DFT results

compound & space group & functional & remark & result & observed \\
\hline
Ti4Mn4Al & I4mm & r2SCAN meta-GGA & - & mass density 5.72 g/cc; cohesive energy (E_coh) 4.11 eV per atom; DOS at EF 0.65 per eV per atom & - \\
manganese nickel nitride antiperovskite & - & r2SCAN meta-GGA & - & mass density 6.75 g/cc; energy relative to competing phases 53 meV per atom; cohesive energy (E_coh) 4.19 eV per atom; DOS at EF 0.56 per eV per atom & - \\
sodium monouranate & Pbam & r2SCAN+rVV10 & - & mass density 6.10 g/cc; energy relative to competing phases -28 meV per atom; cohesive energy (E_coh) 5.64 eV per atom & Na2UO4 (orthorhombic, Fmmm): density = 5.51 g/cm³ \\
AgAsSe & P2_1 & r2SCAN meta-GGA & - & mass density 6.06 g/cc & - \\
ordered Cs0.25K0.75 & P6_3/mmc & r2SCAN+rVV10 & - & mass density 1.22 g/cc; cohesive energy (E_coh) 0.88 eV per atom; DOS at EF 0.74 per eV per atom & - \\
Cd2NiO4 & C2/m & r2SCAN+U & - & mass density 6.73 g/cc; energy relative to competing phases 87 meV per atom & - \\
Ta2NiO4Se2 & Pm & r2SCAN+rVV10 & - & mass density 7.94 g/cc; energy relative to competing phases 108 meV per atom; cohesive energy (E_coh) 6.34 eV per atom; DOS at EF 0.22 per eV per atom & - \\
glassy SiO2–MgO (86 mol% SiO2, 14 mol% MgO) & - & r2SCAN+rVV10 & a learned potential made the glass & ρ 2.323 g/cc; modulus of elasticity 68.215 GPa; average cation coordination 4.062; mean bond length ⟨d⟩ 1.681 Å; formation energy -2.947 eV per atom & - \\
Sm4HoN5 & I4 & r2SCAN meta-GGA & 4f levels left out & mass density 8.81 g/cc & - \\
In3AsSe6 & P-1 & r2SCAN+rVV10 & - & mass density 5.44 g/cc; energy relative to competing phases 35 meV per atom; cohesive energy (E_coh) 3.23 eV per atom & - \\
CuC2N2Se2 & P-1 & r2SCAN+D3(BJ) & - & mass density 3.500 g/cc; mean nearest-neighbour (NN) spacing 1.442 Å; a-axis lattice constant 4.012 Å; b 5.570 Å; unit cell dimension c 6.204 Å; Se-site bond distance averaged over the first neighbor shell 1.783 Å & - \\
RbLiGaSbTeO8 & P-4 & DFT (PBEsol) & - & mass density 5.60 g/cc; energy relative to competing phases 56 meV per atom & - \\
amorphous Co75Si15B10 & - & r2SCAN meta-GGA & a learned potential made the glass; some cells are partly ordered & ρ 7.92 g/cc & - \\
Ag5I4Cl & R3m & r2SCAN+rVV10 & - & mass density 5.49 g/cc; energy relative to competing phases 45 meV per atom; cohesive energy (E_coh) 2.60 eV per atom & - \\
glassy (ZnO)0.622(GeO2)0.267(In2O3)0.111 & - & r2SCAN+rVV10 & a learned potential made the glass & ρ 5.52 g/cc & - \\
antiperovskite La3InN & Pm-3m & r2SCAN meta-GGA & - & mass density 6.67 g/cc; energy relative to competing phases -76 meV per atom; cohesive energy (E_coh) 4.83 eV per atom; DOS at EF 0.44 per eV per atom & density = 6.821 g/cm³ (cubic, calculated from X-ray lattice parameter) \\
glassy Zr76N24 (at.%) & - & r2SCAN meta-GGA & a learned potential made the glass & ρ 6.411 g/cc; CN_avg 10.92; mean bond length ⟨d⟩ 2.979 Å; formation energy -0.740 eV per atom & - \\
BiCu3SnS4 & P3m1 & r2SCAN+rVV10 & - & mass density 6.12 g/cc; energy relative to competing phases 104 meV per atom; cohesive energy (E_coh) 3.70 eV per atom; DOS at EF 0.04 per eV per atom & - \\
SrCaF2Br2 & P-1 & r2SCAN meta-GGA & - & mass density 3.474 g/cc; mean nearest-neighbour (NN) spacing 2.496 Å; a-axis lattice constant 7.089 Å; b 7.272 Å; unit cell dimension c 7.298 Å; average F-site bond length (3 nearest neighbors) 2.316 Å & - \\
glassy As50Te13Se37 (at.%) & - & r2SCAN+rVV10 & a learned potential made the glass & ρ 4.700 g/cc; modulus of elasticity 17.386 GPa; CN_avg 2.510; mean bond length ⟨d⟩ 2.490 Å; formation energy 0.023 eV per atom & - \\
NiTaO4 & P2/c & r2SCAN meta-GGA & - & mass density 8.17 g/cc; energy relative to competing phases 65 meV per atom; cohesive energy (E_coh) 6.18 eV per atom & - \\
TaNiRuB2 & Imm2 & r2SCAN meta-GGA & - & mass density 11.73 g/cc; energy relative to competing phases 2 meV per atom; cohesive energy (E_coh) 6.82 eV per atom; DOS at EF 0.33 per eV per atom & - \\
glassy As29Sb35S36 (at.%) & - & r2SCAN+rVV10 & a learned potential made the glass & ρ 4.603 g/cc; modulus of elasticity 25.394 GPa; CN_avg 2.673; mean bond length ⟨d⟩ 2.545 Å; formation energy -0.056 eV per atom & - \\
Ag2AlGeSe4 & I-4 & r2SCAN+rVV10 & - & mass density 5.15 g/cc & - \\
Zr3Mg & Pmmm & DFT (PBEsol) & - & mass density 5.664 g/cc; mean nearest-neighbour (NN) spacing 3.091 Å; a-axis lattice constant 3.165 Å; b 4.190 Å; unit cell dimension c 6.587 Å; average Mg-site bond length (12 nearest neighbors) 3.154 Å & - \\
NbRuSi & P-62m & r2SCAN meta-GGA & - & mass density 8.36 g/cc; energy relative to competing phases 31 meV per atom; cohesive energy (E_coh) 6.50 eV per atom; DOS at EF 0.79 per eV per atom & - \\